| compound | space group | system | theory | remark | result | lab value |
|---|---|---|---|---|---|---|
| YTaN2O | Pmc21 | - | GGA-PBEsol | - | lowest Γ-point phonon frequency excluding acoustic modes (imaginary reported as negative) 88.81 1/cm; average high-frequency dielectric constant 8.882; n∞ (orientational average) 2.980 | - |
| InRhSbO6 | #163 | - | r²SCAN | - | magnetic Curie temperature 134 K; mean-field estimate of the ordering temperature 187 K; Curie–Weiss temperature 187 K; magnon bandwidth 138 meV | - |
| GdGa6 | P4/nbm | - | r²SCAN | - | principal EFG component Vzz at the Gd site -3.52 ×10²¹ V/m²; electric field gradient asymmetry η at the gadolinium nucleus 0.00; magnitude of the Gd quadrupole coupling constant 108 MHz; maximum gadolinium nuclear quadrupole resonance (NQR) frequency 54.1 MHz | - |
| LiCaUBr6 | #163 | - | r²SCAN+U | - | U magnetic moment 2.79 μ_B | - |
| CaLa2HfP4 | #10 | - | r²SCAN | - | imaginary dielectric function ε2 (interband only) at 3 eV 8.6; imaginary dielectric function ε2 (interband only) at 5 eV 8.5 | - |
| CaLaCuSn | F-43m | - | r²SCAN | - | lightness (L*) 78; a* coordinate in CIELAB color space -5; color parameter b* -6; CIELAB chroma 7 | - |
| Pr3Sn | Pm-3m | - | r²SCAN | - | average Bader volume per Pr atom 27.7 Å3; average Bader volume per Sn atom 41.3 Å3 | - |
| La4Bi2O9 | #1 | - | r²SCAN | - | valence-band separation Ev1 − Ev2 0.22 eV | - |
| Y6Si2TeSe3 | #12 | (001) facet, terminated by Te over Y and, on the other side, terminated by Y over Se | r²SCAN+rVV10 | - | surface energy γ̄ (mean of top and bottom surfaces) 1.16 J m⁻²; average isotropic surface stress (positive = tensile) 0.7 N/m | - |
| Hf3P | #86 | - | r²SCAN | - | calculated band gap 0.0 eV | - |
| Mg2Al2Se5 | #164 | - | r²SCAN+rVV10 and r²SCAN | - | centre of the most intense infrared absorption band 285 1/cm; intensity of the strongest infrared line 1289 km/mol; total intensity of the IR-active modes 3214 km/mol; highest infrared-active longitudinal optical mode frequency 480 1/cm | - |
| NaAg3Ni2O6 | #167 | temperature: 300 | r²SCAN | - | r2SCAN-BTE phonon thermal conductivity at 300 K, maximised over all directions 15.37 W/mK; direction-averaged phonon thermal conductivity of the isotopically pure crystal at 300 K from the Boltzmann transport equation with r2SCAN 15.01 W/mK; proportion of heat-carrying phonon scattering due to four-phonon interactions in an r2SCAN BTE calculation at 300 K 19.2 %; Λ at κ_cum/κL = 0.5 (r2SCAN phonon BTE, 300 K) 30.0 nm; r2SCAN phonon thermal conductivity in the a direction at 300 K from Boltzmann transport theory 14.34 W/mK; lattice thermal conductivity along the b axis at 300 K (BTE, r2SCAN) 14.34 W/mK | - |
| ZnIr2Se4 | #227 | - | PET-OMAD-S (machine-learned potential) | - | polycrystalline P-wave velocity 4.013 km/s; polycrystalline shear wave velocity 2.045 km/s; Debye characteristic temperature from elastic data 250.1 K | - |
| La2Sc2Si2O | #139 | - | r²SCAN | - | intensity reflection coefficient at 450 nm 41 %; intensity reflection coefficient at 550 nm 42 %; intensity reflection coefficient at 633 nm 46 %; intensity reflection coefficient at 650 nm 47 % | - |
| Ba4GeAs3P | P-43n | random alloy | HSE | - | calculated band gap 1.5 eV | - |
| C12H10CoKN10 | #15 | - | r²SCAN+rVV10 | - | Pugh's ratio B/G 2.37; longitudinal sound velocity vL 4.41 km/s; transverse elastic wave velocity vt 2.29 km/s; average sound velocity 2.56 km/s; characteristic Debye temperature Θ 337 K; κ_min 0.97 W/mK | - |
| junction between PbHfO3 and BaZrO3 on LaInO3(001) | - | - | a dielectric-dependent hybrid + spin-orbit coupling | this method failed a lab check: barrier for electrons | CBM of BaZrO3 relative to PbHfO3 0.919 eV | - |
| BaV2O6 | #21 | free carriers (electrons) | r²SCAN + spin-orbit coupling | - | S at carrier concentration 1e+18 cm⁻³ and T = 600 K -759 μV/K; S at carrier concentration 1e+19 cm⁻³ and T = 600 K -560 μV/K; S at carrier concentration 1e+20 cm⁻³ and T = 600 K -363 μV/K; S at carrier concentration 1e+21 cm⁻³ and T = 600 K -167 μV/K | - |
| RaBaSe2 | #166 | - | PET-MAD-S 1.6 (machine-learned potential) | - | arithmetic mean of the Voigt and Reuss shear moduli 22.93 GPa; aggregate Young's modulus Y (VRH) 56.47 GPa; elastic modulus C11 63.20 GPa; elastic modulus C12 17.52 GPa; elastic modulus C13 24.23 GPa; elastic modulus C33 57.24 GPa | - |
| LiSrPdP2 | I-4m2 | - | r²SCAN | - | formation energy -1.0 eV per atom | - |
| KCu2NbSe4 | Ama2 | self-trapped electron | r²SCAN+rVV10 | no self-trapped carrier was found | energy gain upon self-trapping 0.00 eV | - |
| Er2Co2Al | Immm | - | r²SCAN | 4f moments left out | volume dependence of the magnetic moment, ∂ln m/∂ln V 3.54; K 88.4 GPa | - |
| Cs2HgTe | #225 | - | r²SCAN+rVV10 | - | calculated minimum direct band gap 2.31 eV; calculated band gap in the presence of spin-orbit coupling 1.85 eV | - |
| spinel Ni2GeO4 | - | - | r²SCAN+rVV10 | - | largest atomic spin magnetic moment 1.675 μ_B | ordered moment 2.2 μB (spinel, for Ni, neutron diffraction) |